First-principles data

[AFQMC on the volume (with the RPA's size correction)] RbRa4B3N6 [Im-3m, #229]: volume by AFQMC = 20.18 Å³ per atom, correction by AFQMC to the volume = -1.3 %, bulk modulus by AFQMC = 62 GPa